Q: What does r²SCAN give for Mn3Pd12Pt [P4/mmm]?
A: The mean Bader basin volume (Mn) is 10.8 Å³, the mean Bader basin volume (Pd) is 15.7 Å³ and the mean Bader basin volume (Pt) is 17.1 Å³.

Task: estimate the anisotropic Eliashberg theory in r²SCAN result for Zr6C2N [P42/mnm].
Answer: superconducting temperature by anisotropic Eliashberg theory in r2SCAN, with any correction for spin-orbit coupling 1.5 K

Task: estimate the r²SCAN result for EuPaN2 [R-3m].
Answer: nearest neighbours (Pa–N) 2.37 Å and nearest neighbours (Eu–N) 2.71 Å

Q: What does r²SCAN+U give for NbVO4 [C2/m] (temperature: 600 K)?
A: The median free path (heat carriers) is 20 nm, the median speed (heat carriers) is 3.5 km/s and the median lifetime (heat carriers) is 4.7 ps.

Task: estimate the r²SCAN result for YAgTeS [P21].
Answer: net moment 0.00 μB/atom

Task: estimate the r²SCAN result for a random alloy of Hf0.733Ta0.267C [Fm-3m].
Answer: energy of formation -1.01 eV/atom

Q: What does r²SCAN+rVV10 give for C6H4PbS2 [P21/c]?
A: The elastic constant (C11) is 30.9 GPa, the elastic constant (C12) is 25.7 GPa, the elastic constant (C13) is 18.5 GPa, the elastic constant (C22) is 38.1 GPa, the elastic constant (C23) is 25.7 GPa and the elastic constant (C33) is 86.4 GPa.

Task: estimate the r²SCAN result for CaCu3O(PO4)3 [P21/m].
Answer: energy above hull 105 meV/atom, cohesive energy 4.85 eV/atom and density 3.91 g/cm³

Q: What does r²SCAN give for CaHf2TiN4 [Imma]?
A: The theoretical band gap with spin-orbit coupling is 0.00 eV.

Task: estimate the HSE result for Li6MgO4 [P42/nmc].
Answer: theoretical least direct gap 6.32 eV and theoretical band gap with spin-orbit coupling 6.31 eV

Q: What does r²SCAN give for Dy3CuSnSe7 [P63]?
A: The field gradient Vzz (Cu) is 8.30 ×10²¹ V/m², the field gradient's asymmetry (Cu) is 0.00, the quadrupole coupling size (Cu) is 44.1 MHz, the highest NQR line (Cu) is 22.1 MHz, the field gradient Vzz (Sn) is -2.06 ×10²¹ V/m² and the field gradient's asymmetry (Sn) is 0.00.

Task: estimate the r²SCAN+U result for SrVF6 [P-1].
Answer: theoretical band gap 1.36 eV

Q: What does r²SCAN+rVV10 give for Ca3BiAs [Pmmn] (at 300 K)?
A: The lattice thermal conductivity is 0.91 W/(m K), the isotopically pure lattice thermal conductivity is 0.92 W/(m K), the lattice thermal conductivity in 100 nm grains is 0.76 W/(m K), the lattice thermal diffusivity is 0.69 mm²/s, the isochoric heat capacity is 1.31 MJ/(m³ K) and the heat capacity weighted anharmonic linewidth percent of frequency is 5.9.

Task: estimate the r²SCAN+rVV10 result for WSe2 [P-6m2] (at 300 K).
Answer: frequency below which heat is carried in 100 nm grains (50%) 80 cm-1 and frequency below which heat is carried in 100 nm grains (90%) 120 cm-1

Q: What does r²SCAN and HSE06 give for Cu3GeO2(PO4)2 [P21/m]?
A: The static permittivity is 7.8.

Task: estimate the r²SCAN result for Ni2ZnGa4 [R-3m].
Answer: quadrupole coupling size (Zn) 33.1 MHz and highest NQR line (Zn) 9.92 MHz

Task: estimate the LDA result for carbon diselenide [P42/mnm] (6 GPa).
Answer: mean electron mass 0.44 m_e

Q: What does r²SCAN+DMFT at 600 K with J = 0.5 eV and a fixed double counting give for CoTi2Se4 [C2/m] (j: 0.5, double counting: fixed, bands: r2scan, kelvin: 600)?
A: The magnetic ions' share of the states at the poorer edge of the gap by DMFT, taken as 0 if there is no gap or a wide band sets it is 0.00 %.

Q: What does r²SCAN give for ordered BaGa2.5Al1.5 [Ibam]?
A: The electrons per atom (filled shells, Ba 5p) is 5.9, the band centre from the Fermi level (filled shells, Ba 5p) is -13.65 eV, the electrons per atom (filled shells, Ga 4s) is 1.1, the band centre from the Fermi level (filled shells, Ga 4s) is -6.40 eV, the electrons per atom (filled shells, Ga 4p) is 2.4 and the band centre from the Fermi level (filled shells, Ga 4p) is -3.02 eV.

Task: estimate the r²SCAN result for Ti2V3Al3 [Pmmm].
Answer: resistivity times mean free path along worst axis 49.2 ×10⁻¹⁶ Ω m²

Q: What does r²SCAN give for LaAuGa3 [Cmcm]?
A: The mean Bader charge (La) is 1.55 e, the mean Bader charge (Au) is -1.27 e and the mean Bader charge (Ga) is -0.09 e.

Q: What does optB88-vdW give for the (010) surface of NbPtAu [Cmcm] (14.9 Å film)?
A: The work function is 5.22 eV.

Q: What does r²SCAN give for MgPdZn [Cmcm]?
A: The absorption of a small sphere in water (400 to 700 nm) is 25 μm²/μm³ and the absorption of a small sphere in water (700 to 1350 nm) is 2.5 μm²/μm³.

Q: What does r²SCAN give for Al2Ge2O7 [C2/m] (9 GPa)?
A: The bulk modulus is 218 GPa.

Task: estimate the N12-SX result for In2GaP2As [Cm].
Answer: theoretical band gap 1.35 eV

Q: What does GGA-PBEsol give for SrLaAl2O6 [P4/mmm]?
A: The theoretical band gap is 0.00 eV.

Q: What does r²SCAN+U give for Ba3MnNb2O9 [P-3m1]?
A: The rms displacement along one axis at 0 K (Ba) is 0.037 Å, the rms displacement along one axis at 0 K (Mn) is 0.042 Å, the rms displacement along one axis at 0 K (Nb) is 0.031 Å and the rms displacement along one axis at 0 K (O) is 0.061 Å.

Task: estimate the SevenNet-0 (machine-learned potential) result for Sr2CaMg3 [P4/mmm].
Answer: lowest optical phonon at the zone centre (negative if imaginary) 58.73 cm⁻¹

Task: estimate the r²SCAN with HSE06 band edges result for a Zn vacancy (VZn) in gahnite (zinc aluminate).
Answer: emission width at 300 K (electron capture at charge -1) 0.77 eV

Q: What does r²SCAN give for Au2Zn3Al [Cmcm]?
A: The width of hyperbolic range is 0.00 eV and the mean interband ε2 from 800 to 2500 nm is 35.

Q: What does r²SCAN give for Ag4Al3 [Cm]?
A: The states at the Fermi level per eV per atom of its element (Ag 4d) is 0.055 and the states at the Fermi level per eV per atom of its element (Al 3p) is 0.33.

Task: estimate the r²SCAN+U+rVV10 result for Ti3SeBr4Cl3 [P3].
Answer: nearest neighbours (Ti–Cl) 2.42 Å, nearest neighbours (Ti–Se) 2.55 Å and nearest neighbours (Ti–Br) 2.56 Å